[DFT-PBEsol] CaC2-type BaO2, under 10 GPa: lowest optical phonon frequency at Γ (imaginary shown as negative) = 217.2 cm^-1, average lattice thermal conductivity at room temperature = 11.13 W/(m·K), κ_L (⊥ c, 300 K) = 11.37 W/(m·K), c-axis κ_lat at room temperature = 10.66 W/(m·K), directionally averaged lattice thermal conductivity at room temperature without isotope scattering = 11.20 W/(m·K)
[DFT (LDA)] D022 Al3Ti in I4/mmm, (001) biaxial strain, ε = -0.75%: volume = 15 Å³/atom
[DFT (LDA)] Pd2LaGe2 in I4/mmm: density of electronic states g(E) within roughly 0.2 eV on either side of the Fermi level = 0.552 states/eV per atom
[DFT (LDA)] antifluorite Li2Te: reciprocal of the direction-averaged inverse hole effective mass = 0.450 m0
[DFT (LDA)] Hf2TiS6 in C2/m, sheet, 1 layer: cleavage energy E_cl = 0.3 J/m²
[r2SCAN+rVV10] Bi3BaPo6 in R-3m: total magnetic moment per atom = 0.0 μ_B/atom
[r2SCAN, for the best-conducting or the mean polarisation] GaCdLi in P6_3/mmc: energy of the first plasmon for the polarisation of highest conductivity or averaged over polarisations = 10.44 eV
[DFT-r2SCAN] oxyapatite (Ca10O25P6): volume = 13 Å³/atom